Calculated properties

Q: What does HSE06 give for Ag1 Sn1 Te2 in Pmmn, no. 59?
A: The bulk modulus K at the HSE06 level is 53 GPa, the shear modulus calculated with the HSE06 hybrid functional is 21 GPa and the elastic modulus E at the HSE06 level is 56 GPa.

Task: estimate the HSE06+D3 result for Ag4 S1 Se1 in P21, no. 4.
Answer: bulk modulus K at the HSE06 level 74 GPa, shear modulus calculated with the HSE06 hybrid functional 14 GPa, elastic modulus E at the HSE06 level 38 GPa, average sound velocity 1.47 km/s and lowest shear modulus over all planes and directions 8.0 GPa